DFT-r2SCAN gives GaIn3PdSr [Cm] a unit cell volume of 562.7 Å³ and a number of formula units Z of 4.
DFT-r2SCAN predicts that GeMg4O8Zn2 [I4/mmm] has a unit cell volume (30 atoms) of 299.2 Å³ and a volume per atom of 9.974 Å³.
LDA+U predicts that KCuO [I4/mmm] has a unit cell volume (24 atoms) of 438.0 Å³ and a volume per atom of 18.25 Å³.
DFT-r2SCAN predicts that LaSnZn [I4/mmm] has a unit cell volume of 317.5 Å³ and a number of atoms in the cell of 12.